We ran DFT-HSE06 on the CuAlTeSe (101) surface in I2$_{1}$2$_{1}$2$_{1}$ (Cu termination above Te, from the bulk band edges) and found that its surface ionization potential (IP) is 5.54 eV.
We ran r²SCAN shifted to the HSE06 gap on Te2O5 in P21 and found that its refractive index at 589 nm for light polarized at 32° to a is 2.01, its n$_{b}$(589 nm) is 2.11 and its index of refraction at 589 nm for light polarized 18° from the c-axis is 2.22.